Calculated properties

InHfF5 [Imm2], on the lattice of InTiF5 by mTASK -> calculated minimum direct band gap 5.418 eV
K<sub>3</sub>MnF<sub>6</sub> [P2<sub>1</sub>/c] by r2SCAN+U -> stiffness coefficient c<sub>11</sub> 45.6 GPa, stiffness coefficient c<sub>12</sub> 37.2 GPa, stiffness coefficient c<sub>13</sub> 33.5 GPa, stiffness coefficient c<sub>22</sub> 51.0 GPa, stiffness coefficient c<sub>23</sub> 31.4 GPa, stiffness coefficient c<sub>33</sub> 62.2 GPa